Computed values

Task: estimate the r2SCAN+rVV10 result for tetragonal SrZnBr₄ (strontium zinc bromide) (I4₁/a, tetragonal).
Answer: formation enthalpy -1.71 eV/atom

Task: estimate the PBEsol result for B3 AlP.
Answer: me* 0.32 m_e

Task: estimate the r2SCAN result for LiYbO2 (I41/amd).
Answer: D_calc 7.35 g/cc, decomposition energy ΔEd (compound minus competing phases) 15 meV per atom and cohesion energy 5.23 eV/atom

Task: estimate the r2SCAN result for hexagonal VMoP₂ (vanadium molybdenum phosphide) (P-6m2, hexagonal).
Answer: cell volume per atom 13.8 Å^3/atom

Task: estimate the r2SCAN+rVV10 result for tetragonal CuMnSe₂ (copper manganese selenide) (I-42d, tetragonal).
Answer: D_calc 5.25 g/cc, decomposition energy ΔEd (compound minus competing phases) 49 meV per atom, cohesion energy 3.78 eV/atom and DOS at the Fermi level 0.43 per eV per atom

Q: What does r2SCAN give for monoclinic Li₂Mo₂O₇ (lithium molybdenum oxide) (C2/m, monoclinic) (remark: without LO-TO splitting)?
A: The top zone-centre optical mode is 962 cm^-1.

Task: estimate the r2SCAN+rVV10 result for triclinic InGaS₂ (indium gallium sulfide) (P-1, triclinic).
Answer: total magnetic moment per atom 0.00 μB/atom

Q: What does PBEsol give for rhombohedral LuLaPCl (R3m, rhombohedral)?
A: The density of states N(E) averaged over approximately EF ± 0.2 eV is 0.402 states/eV per atom and the Fermi-surface average of vF is 4.950 10⁵ m/s.

Task: estimate the r2SCAN result for ThBeAl (P-6m2).
Answer: formation enthalpy -0.23 eV/atom

Task: estimate the PBE result for low-temperature Li₃AsO₄ ((001) plane strained biaxially by +0.5%).
Answer: me* 0.61 m_e

Q: What does r2SCAN give for LuPtSn (F-43m)?
A: The D_calc is 11.69 g/cc, the decomposition energy ΔEd (compound minus competing phases) is 11 meV per atom, the cohesion energy is 5.54 eV/atom and the DOS at the Fermi level is 0.82 per eV per atom.

Task: estimate the PBEsol result for cubic ZrPtGe (zirconium platinum germanide) (F-43m, cubic) (at 6 GPa).
Answer: wavenumber of the lowest-lying optical phonon at the Brillouin zone centre (negative if imaginary) 190.2 cm^-1, mean κ_lat (T = 300 K) 19.76 W/(m K) and Tr(κL)/3 at room temperature with zero isotopic mass variance 20.57 W/(m K)